Simulation summary

[r2SCAN+rVV10] CdIn2GeAs4 in I-42m, at 300 K: cubic forces at classical thermal displacements percent of harmonic = 18, four phonon percent of heat carrying phonons scattering = 16, tunnelling percent of conductivity = 1
[r2SCAN+U] potassium chromium(III) sulfate in P-3, 300 K: cubic forces at classical thermal displacements percent of harmonic = 13